First-principles data

* Nb₃WS₇Se [No. 156]: GFN1-xTB (tight binding) unit cell volume 199.3 Å³, number of formula units Z 1
* Hf₄GeC₂S [No. 187]: PET-OMat-S (machine-learned potential) unit-cell volume 123.9 Å³, number of formula units Z 1
* K₂SrO₂ [No. 12]: MACE-MPA-0+D3(BJ) (machine-learned potential) unit cell volume (Z = 2) 226.9 Å³
* Ag₂HfSc₃ [No. 123]: DFT (r2SCAN) unit cell volume (Z = 1) 126.0 Å³
* Zn₃BeTeS₃ [No. 8]: DFT (r2SCAN) unit cell volume (16 atoms) 322.2 Å³
* InAgCdMgS₄ [No. 8]: DFT (r2SCAN) unit cell volume 388.2 Å³, number of atoms in the cell 16
* K₂TeO₃ (potassium tellurite) [No. 157]: hybrid DFT (HSE06) unit cell volume 118.1 Å³, number of atoms in the cell 6
* KBiTe2 [R-3m]: DFT (r2SCAN) volume of the conventional unit cell (hexagonal axes, Z = 3) 446.8 Å³